Calculated properties

NH4CdBr3 (Pnma) | r2SCAN+rVV10 | ΔE_f -0.7 eV per atom
Ca3SbBrCl2 (P4/mmm) | HSE06 | ΔE_f -2.0 eV per atom
TiCa2O4 (P4122, No. 91) | HSE06 | ΔE_f -3.2 eV per atom
MoVSrO6 (P1, No. 1) | r2SCAN+U | ΔE_f -2.5 eV per atom
C13H13AgN6O4 (P-1) | r2SCAN+rVV10 | ΔE_f -0.1 eV per atom
rhombohedral NiS | BEEF-vdW | ΔE_f -0.3 eV per atom; vs measured: formation enthalpy -82 kJ/mol (millerite, 298.15 K)
AcBa2SbO6 (R-3, No. 148) | r2SCAN | ΔE_f -2.8 eV per atom
BaFr6Cl8 (Fm-3m, No. 225) | r2SCAN+rVV10 | ΔE_f -2.4 eV per atom
AlInSi2S6 (P312) | PET-OMAD-S+D3(BJ) (machine-learned potential) | ΔE_f -0.8 eV per atom
NiLaPH2 (P63/mmc, No. 194) | r2SCAN | ΔE_f -0.9 eV per atom
RuPbLi2Cl8 (P-1, No. 2) | r2SCAN+rVV10 | ΔE_f -1.4 eV per atom
GaAl4BAs6 (P3m1) | PBEsol | ΔE_f -0.2 eV per atom